When CsMgF3 [Pm-3m] is calculated with r2SCAN, the volume of the unit cell (5 atoms) is 73.76 Å³ and the volume per atom is 14.75 Å³.

When BeZn4SSe4 [R3m] is calculated with PBEsol, the unit cell volume (hexagonal axes) is 618.6 Å³, the number of atoms in the cell is 30 and the volume per atom is 20.62 Å³.

When MgHg3S4 [P-43m] is calculated with TM, the unit-cell volume is 199.7 Å³ and the number of atoms in the cell is 8.

We ran r²SCAN+U on Sr15Cu8ScO24 [C2] and found that its conventional cell volume is 1372 Å³ and its number of atoms in the cell is 96.